Simulation summary

Formula & Space group & Functional & Spin-orbit split-off energy [eV] & Spin splitting ΔE$_{VB}$ [meV] & k-linear spin-splitting coefficient of the valence band [eV Å] & Spin splitting of the conduction band [meV] & CB spin-splitting coefficient α [eV Å] \\
\hline
FrMg$_4$P$_3$ & P4/mmm, #123 & r2SCAN + spin-orbit coupling & 0.12 & 0.00 & 0.00 & 0.00 & 0.00 \\